Simulation summary

* KSn$_{2}$(PO$_{4}$)$_{3}$ (space group R$\bar{3}$c): r2SCAN shifted to the HSE06 gap refractive index at long wavelengths 1.60, electronic permittivity 2.55, refractive index at 589 nm 1.61, birefringence at long wavelengths 0.013, birefringence at 589 nm 0.013, Abbe number 68
* SnS$_{2}$ (space group I$\bar{4}$2d): r2SCAN+rVV10 shifted to the HSE06 gap refractive index at long wavelengths 2.39, electronic permittivity 5.70, refractive index at 589 nm 2.55, birefringence at long wavelengths 0.030, birefringence at 589 nm 0.018, Abbe number 10 [experimental value: SnS2 (CdI2 type, P-3m1): size of the birefringence 0.69 (single crystal, at 690 nm); SnS2 (P-3m1): refractive index 2.16 (along c), electronic permittivity 5.7 (along c, infrared reflectivity)]
* Li$_{3}$Er$_{2}$BiS$_{6}$ (space group C2/m): r2SCAN shifted to the HSE06 gap refractive index at long wavelengths 2.52, electronic permittivity 6.33, refractive index at 589 nm 2.67, birefringence at long wavelengths 0.114, birefringence at 589 nm 0.137, Abbe number 13
* LiSr3OsO6 (space group R-3c): r2SCAN shifted to the HSE06 gap refractive index at long wavelengths 2.06, electronic permittivity 4.26, refractive index at 589 nm 2.18, birefringence at long wavelengths 0.062, birefringence at 589 nm 0.113, Abbe number 7.3
* Ca$_{4}$SbAsBr$_{2}$ (space group P2/m): r2SCAN+rVV10 shifted to the HSE06 gap refractive index at long wavelengths 2.43, electronic permittivity 5.92, refractive index at 589 nm 2.80, birefringence at long wavelengths 0.072, birefringence at 589 nm 0.250, onset of direct absorption at 1 per μm 1.84 eV
* monoclinic Ba2CeAg2Se5 (space group C2/m): r2SCAN+rVV10 shifted to the HSE06 gap refractive index at long wavelengths 2.63, electronic permittivity 6.94, refractive index at 589 nm 3.28, birefringence at long wavelengths 0.135, birefringence at 589 nm 0.551, onset of direct absorption at 1 per μm 1.63 eV
* HgB4O6F2 (space group P-1): r2SCAN shifted to the HSE06 gap refractive index at long wavelengths 1.61, electronic permittivity 2.59, refractive index at 589 nm 1.63, birefringence at long wavelengths 0.156, birefringence at 589 nm 0.170, Abbe number 51
* K4PaTa3O12 (space group Im-3m): r2SCAN shifted to the HSE06 gap refractive index at long wavelengths 2.06, electronic permittivity 4.25, refractive index at 589 nm 2.12, Abbe number 25, onset of direct absorption at 1 per μm 4.41 eV, computed onset above band gap 0.27 eV
* Cs$_{2}$CaSn$_{2}$S$_{4}$ (space group C2/m): r2SCAN+rVV10 shifted to the HSE06 gap refractive index at long wavelengths 2.38, electronic permittivity 5.65, refractive index at 589 nm 2.66, birefringence at long wavelengths 0.137, birefringence at 589 nm 0.206, onset of direct absorption at 1 per μm 1.96 eV
* Tl$_{6}$MgCl$_{8}$ (space group Fm$\bar{3}$m): r2SCAN+rVV10 shifted to the HSE06 gap refractive index at long wavelengths 1.95, electronic permittivity 3.81, refractive index at 589 nm 2.02, Abbe number 18, onset of direct absorption at 1 per μm 3.42 eV, computed onset above band gap 0.07 eV
* MgCoP$_{4}$O$_{12}$ (space group C2/c): r2SCAN+U shifted to the HSE06 gap refractive index at long wavelengths 1.61, electronic permittivity 2.58, refractive index at 589 nm 1.62, birefringence at long wavelengths 0.027, birefringence at 589 nm 0.029, Abbe number 77
* CsLuFeS3 (space group Cmcm): r2SCAN+rVV10 shifted to the HSE06 gap refractive index at long wavelengths 2.30, electronic permittivity 5.27, refractive index at 589 nm 2.90, birefringence at long wavelengths 0.372, birefringence at 589 nm 1.510, onset of direct absorption at 1 per μm 2.03 eV
* K$_{3}$NdSm$_{2}$S$_{6}$ (space group C2/m): r2SCAN+rVV10 shifted to the HSE06 gap refractive index at long wavelengths 2.17, electronic permittivity 4.71, refractive index at 589 nm 2.28, birefringence at long wavelengths 0.116, birefringence at 589 nm 0.147, Abbe number 14
* C$_{26}$H$_{36}$B$_{10}$O$_{8}$ (space group P$\bar{1}$): r2SCAN+rVV10 shifted to the HSE06 gap refractive index at long wavelengths 1.76, electronic permittivity 3.09, refractive index at 589 nm 1.80, birefringence at long wavelengths 0.240, birefringence at 589 nm 0.272, Abbe number 26
* Ac(OH)Br$_{2}$ (space group P2$_{1}$/m): r2SCAN+rVV10 shifted to the HSE06 gap refractive index at long wavelengths 1.91, electronic permittivity 3.64, refractive index at 589 nm 1.94, birefringence at long wavelengths 0.022, birefringence at 589 nm 0.022, Abbe number 38
* Ag$_{2}$ZnIn$_{2}$S$_{5}$ (space group Cm): r2SCAN shifted to the HSE06 gap refractive index at long wavelengths 2.46, electronic permittivity 6.03, refractive index at 589 nm 2.64, birefringence at long wavelengths 0.061, birefringence at 589 nm 0.269, onset of direct absorption at 1 per μm 1.65 eV
* Cs(H$_{2}$SeO$_{3}$)(HSeO$_{3}$) (space group P1): r2SCAN shifted to the HSE06 gap refractive index at long wavelengths 1.72, electronic permittivity 2.95, refractive index at 589 nm 1.74, birefringence at long wavelengths 0.069, birefringence at 589 nm 0.075, Abbe number 43
* Sr2CrO3Cl (space group P4/nmm): r2SCAN+U shifted to the HSE06 gap refractive index at long wavelengths 1.92, electronic permittivity 3.67, refractive index at 589 nm 1.95, birefringence at long wavelengths 0.008, birefringence at 589 nm 0.004, Abbe number 34
* Sr$_{3}$PtGa$_{10}$O$_{20}$ (space group C2/m): r2SCAN shifted to the HSE06 gap refractive index at long wavelengths 1.83, electronic permittivity 3.35, refractive index at 589 nm 1.86, birefringence at long wavelengths 0.058, birefringence at 589 nm 0.063, Abbe number 38
* RbKSiSe2S (space group C2/m): r2SCAN+rVV10 shifted to the HSE06 gap refractive index at long wavelengths 1.97, electronic permittivity 3.89, refractive index at 589 nm 2.04, birefringence at long wavelengths 0.152, birefringence at 589 nm 0.185, Abbe number 20
* Ba$_{3}$Pt$_{2}$ZrO$_{9}$ (space group P6$_{3}$/mmc): r2SCAN shifted to the HSE06 gap refractive index at long wavelengths 2.20, electronic permittivity 4.85, refractive index at 589 nm 2.27, birefringence at long wavelengths 0.081, birefringence at 589 nm 0.094, Abbe number 25
* Na$_{3}$Ag$_{3}$Sb$_{2}$ (space group R$\bar{3}$m): r2SCAN+rVV10 shifted to the HSE06 gap refractive index at long wavelengths 3.77, electronic permittivity 14.2, refractive index at 589 nm 4.48, birefringence at long wavelengths 0.001, birefringence at 589 nm 1.411, onset of direct absorption at 1 per μm 0.96 eV
* α-NaFeO2-type SrHfN$_{2}$: r2SCAN shifted to the HSE06 gap refractive index at long wavelengths 2.77, electronic permittivity 7.69, refractive index at 589 nm 3.36, birefringence at long wavelengths 0.067, birefringence at 589 nm 0.106, onset of direct absorption at 1 per μm 1.85 eV
* RbCuICl$_{6}$ (space group C2): r2SCAN+rVV10 shifted to the HSE06 gap refractive index at long wavelengths 1.92, electronic permittivity 3.67, refractive index at 589 nm 2.01, birefringence at long wavelengths 0.519, birefringence at 589 nm 0.621, Abbe number 12